Calculations on Zr2Al (I4/mcm) with r²SCAN yield a CIE 1976 lightness of 78, an a* (CIELAB colour) of -3, a CIELAB yellow-blue coordinate b* of 3 and a CIELAB chroma of 4. Calculations on InTaI6 (C2/m) with r2SCAN+rVV10 yield a CIE 1976 lightness of 60, an a* (CIELAB colour) of 1, a CIELAB yellow-blue coordinate b* of -2 and a CIELAB chroma of 2. With r²SCAN, we obtain for Ca4AuZn3 (#25) a CIE 1976 lightness of 86, an a* (CIELAB colour) of 4, a CIELAB yellow-blue coordinate b* of 8 and a CIELAB chroma of 9. With r²SCAN, we obtain for V4MnRu3 (#123) a CIE 1976 lightness of 80, an a* (CIELAB colour) of 1, a CIELAB yellow-blue coordinate b* of -1 and a CIELAB chroma of 2. Calculations on Ag8ZnGa6 (R-3) with r²SCAN yield a CIE 1976 lightness of 88, an a* (CIELAB colour) of 1, a CIELAB yellow-blue coordinate b* of 2 and a CIELAB chroma of 2. With r²SCAN, we obtain for ScZrAuIn (#99) a CIE 1976 lightness of 73, an a* (CIELAB colour) of 2, a CIELAB yellow-blue coordinate b* of 2 and a CIELAB chroma of 3. With r²SCAN, we obtain for Co4AgGa5 (#123) a CIE 1976 lightness of 74, an a* (CIELAB colour) of 2, a CIELAB yellow-blue coordinate b* of 5 and a CIELAB chroma of 5. Calculations on Mg4Al3 (P63/m) with r²SCAN yield a CIE 1976 lightness of 95, an a* (CIELAB colour) of 0.00, a CIELAB yellow-blue coordinate b* of 0.00 and a CIELAB chroma of 0.00. Calculations on Y2Pd3Ag2 (#12) with r²SCAN yield a CIE 1976 lightness of 71, an a* (CIELAB colour) of 2, a CIELAB yellow-blue coordinate b* of 3 and a CIELAB chroma of 3. Calculations on Zr4Al11Ge (#47) with r²SCAN yield a CIE 1976 lightness of 81, an a* (CIELAB colour) of -1, a CIELAB yellow-blue coordinate b* of 3 and a CIELAB chroma of 3. With r²SCAN, we obtain for CaPb (#123) a CIE 1976 lightness of 83, an a* (CIELAB colour) of 2, a CIELAB yellow-blue coordinate b* of 27 and a CIELAB chroma of 28. With r²SCAN, we obtain for LaNi3Au2 (#191) a CIE 1976 lightness of 80, an a* (CIELAB colour) of 1, a CIELAB yellow-blue coordinate b* of 5 and a CIELAB chroma of 5. With r²SCAN, we obtain for Ca2Ir4GeP3 (P-4m2) a CIE 1976 lightness of 75, an a* (CIELAB colour) of 0.00, a CIELAB yellow-blue coordinate b* of 9 and a CIELAB chroma of 9. With r²SCAN, we obtain for MgTaNi2 (P4/mmm) a CIE 1976 lightness of 77, an a* (CIELAB colour) of 6, a CIELAB yellow-blue coordinate b* of 5 and a CIELAB chroma of 8. Calculations on Y5AlS4 (I4/m) with r²SCAN yield a CIE 1976 lightness of 69, an a* (CIELAB colour) of 3, a CIELAB yellow-blue coordinate b* of 6 and a CIELAB chroma of 7. With r²SCAN, we obtain for Ba2PdAg2 (#12) a CIE 1976 lightness of 72, an a* (CIELAB colour) of 3, a CIELAB yellow-blue coordinate b* of 4 and a CIELAB chroma of 5.